DFT results

With Boltzmann equation in the hybrid HSE06, we obtain for BiInO₂ (space group No. 194) (remark: without scattering by electrons; metallic, and in good metals electrons carry most of the heat; the lattice part leaves out scattering by electrons, so may be too high) a highest-to-lowest directional ratio of lattice thermal conductivity κl at 300 K obtained by solving the BTE with HSE06 of 1.15, a lowest directional lattice thermal conductivity at 300 K from the Boltzmann transport equation with HSE06 of 5.86 W/(m·K) and a κl,avg (HSE06, T = 300 K) of 6.46 W/(m·K).
Calculations on Mn₂Nb₂O₉Zn₂ (space group No. 165) with Boltzmann equation in the hybrid HSE06 (remark: without scattering by spins) yield a highest-to-lowest directional ratio of lattice thermal conductivity κl at 300 K obtained by solving the BTE with HSE06 of 1.17, a lowest directional lattice thermal conductivity at 300 K from the Boltzmann transport equation with HSE06 of 2.00 W/(m·K), a direction-averaged lattice thermal conductivity κ_lat at 300 K from the HSE06 phonon BTE of 2.12 W/(m·K) and an isotropically averaged κph for 50 nm grains at 300 K at the HSE06 level of 1.8 W/(m·K).
With Boltzmann equation in the hybrid HSE06, we obtain for Cu₃FeNa₄O₈ (space group No. 166) (remark: without scattering by spins, k-mesh untested) a highest-to-lowest directional ratio of lattice thermal conductivity κl at 300 K obtained by solving the BTE with HSE06 of 1.87, a lowest directional lattice thermal conductivity at 300 K from the Boltzmann transport equation with HSE06 of 8.96 W/(m·K) and a κl,avg (HSE06, T = 300 K) of 14.1 W/(m·K).
With Boltzmann equation in the hybrid HSE06, we obtain for InO₃Si (space group No. 162) a highest-to-lowest directional ratio of lattice thermal conductivity κl at 300 K obtained by solving the BTE with HSE06 of 1.56, a lowest directional lattice thermal conductivity at 300 K from the Boltzmann transport equation with HSE06 of 19.27 W/(m·K), a mode-averaged phonon linewidth normalized by frequency at 300 K with the HSE06 hybrid functional of 0.9 % and a direction-averaged lattice thermal conductivity κ_lat at 300 K from the HSE06 phonon BTE of 26.48 W/(m·K).